At the PBEsol level, Cd2AsBr (space group P-6m2, hexagonal) shows a unit cell volume of 98.36 Å³ and a number of atoms in the cell of 4.